Computed values

r2SCAN+rVV10 run on monoclinic Rb₂PaUTe₄ [P2/m, no. 10] finished: absolute value of the spin moment μS at the Pa site (SOC included) = 1.35 μ_B, absolute value of the spin moment μS at the U site (SOC included) = 2.65 μ_B
r2SCAN run on Ti2MnNiIr2Ga2 [P-4m2] finished: absolute value of the spin moment μS at the Ti site (SOC included) = 0.18 μ_B, absolute value of the spin moment μS at the Mn site (SOC included) = 3.44 μ_B, absolute value of the spin moment μS at the Ni site (SOC included) = 0.56 μ_B, net spin magnetic moment including spin–orbit interaction = 2.56 μB per formula unit